Mg3N2 (space group Ia-3), Pm on Mg's site, in the growth that favours it most by r2SCAN with HSE06 band edges (remark: further charges may be stable) -> E_f(q = +1, EF = E_VBM) -0.58 eV, E_f(q = 0, EF = E_VBM) 2.14 eV
Ca2Al2O5 (space group Fmmm), Ca on Al's site, site 8g at 0.32 0 0, in the growth that favours it most by r2SCAN with HSE06 band edges (remark: further charges may be stable) -> E_f(q = +1, EF = E_VBM) 2.44 eV, E_f(q = 0, EF = E_VBM) 1.99 eV, E_f(q = -1, EF = E_VBM) 3.29 eV